TbNi(SO4)(OH)3 in P212121 by r²SCAN+U (remark: 4f levels left out) => energy above the ground-state hull 8 meV per atom, density ρ 4.51 g/cm3, μ_net without 4f moments 2 μB per formula unit
Sc3VFe5 in R-3m, u: 6.1, double counting: fixed, bands: pbesol, kelvin: 600 by PBEsol+DMFT at 600 K with U = 6.1 eV and a fixed double counting, paramagnetic => band gap of the paramagnetic state from DMFT 0.0 eV, ratio of the DMFT effective mass to the band mass 2.07, Sommerfeld coefficient γ per formula unit from DMFT 105.3 mJ/(mol K²), maximum persistent local moment μ_loc (one Cartesian component, paramagnetic DMFT) 1.03 Bohr magnetons, maximum instantaneous local moment along a single axis (DMFT) 2.08 Bohr magnetons
PdZn4Zr in P6/mmm by r2SCAN meta-GGA => 4d orbital population per Zr atom (occupied states) 3.7, occupied Zr 4d band centre relative to E_F -2.04 eV, 4d orbital population per Pd atom (occupied states) 9.5, occupied Pd 4d band centre relative to E_F -3.35 eV, 3d orbital population per Zn atom (occupied states) 10, occupied Zn 3d band centre relative to E_F -7.56 eV
SV4Zr9 in Cmcm by r2SCAN meta-GGA => maximum phonon frequency 312 cm⁻¹, mean vibrational frequency 150 cm⁻¹, Debye temp. (from avg. phonon frequency) 289 K, max. phononic bandgap width 59 cm⁻¹, vibrational energy at 0 K 28.0 meV per atom, mass-specific isochoric heat capacity at 298 K 0.315 J/(g K)
AlH6LiNa2 in Fm-3m by r2SCAN meta-GGA (remark: has imaginary modes) => largest imaginary phonon frequency -291 cm⁻¹, maximum phonon frequency 1702 cm⁻¹
Ag2AuO6Pd3 in P2/m by DFT (PBEsol) => E_f -0.3 eV/atom
AlGa4Mg in P-6m2 by r2SCAN meta-GGA => average volume per atom 18 Å³/atom
C2Pb2TiZr2 in P-3m1 by r2SCAN meta-GGA => net magnetization 0.0 μB/atom
GeYZn in P63/mmc, free holes by r²SCAN + spin-orbit coupling (remark: The undoped crystal's own electrons and holes change the coefficient by 10 μV/K or more up to 10²¹ per cm³ at 300 K, up to 10²¹ at 600 K and up to 10²¹ at 900 K, and the second set's often at heavier doping and lower temperature too. Those values, of which some even have their sign reversed, hang on the overlap, and on giving electrons and holes the same relaxation time. r2SCAN can close a real gap. HSE06 gives these bands no gap) => thermoelectric power (TEP) at 900 K with doping of 1e+18 per cubic centimetre -17 μV/K, thermoelectric power (TEP) at 900 K with doping of 1e+19 per cubic centimetre -17 μV/K, thermoelectric power (TEP) at 900 K with doping of 1e+21 per cubic centimetre -16 μV/K
Cl5ORb2W in I4mm by HSE06 hybrid DFT => max abs(m) in W atomic spheres 0.32 Bohr magnetons
Lu2RhNi in P4/mmm by DFT (PBEsol) => calculated band gap E_g 0.0 eV
S2Se4TiZr2 in P3m1 by HSE03 => calculated E_g^dir 0.689 eV